DFT results

When Eu2Ge5N8 (Pmn21, No. 31) is calculated with PBE+U, the unit cell volume (Z = 2) is 430.5 Å³ and the volume per atom is 14.35 Å³.
When Ge3SiC (R3m) is calculated with PET-OMat-S (machine-learned potential), the unit cell volume (hexagonal axes, 30 atoms) is 548.9 Å³.
When CaGa2Al2 (P4/nmm, No. 129) is calculated with GGA-PBEsol, the cell volume V is 201.4 Å³, the number of formula units Z is 2 and the volume per atom is 20.14 Å³.
We ran SevenNet-l3i5 (machine-learned potential) on Nb2SiSb3 (P-4m2, No. 115) and found that its unit cell volume (6 atoms) is 122.9 Å³ and its volume per atom is 20.48 Å³.
When WCoSi (Cmcm, No. 63) is calculated with r²SCAN, the unit-cell volume is 287.3 Å³ and the number of formula units Z is 8.
We ran r²SCAN on ZrFeRu2C (P4/mmm) and found that its cell volume V (5 atoms) is 65.10 Å³.
We ran vdW-DF-C09 on CaMnF6 (Fm-3m) and found that its volume of the unit cell is 528.5 Å³ and its number of atoms in the cell is 32.
When Ca2VMoN4 (P63/mmc, No. 194) is calculated with r²SCAN, the unit-cell volume (16 atoms) is 176.8 Å³.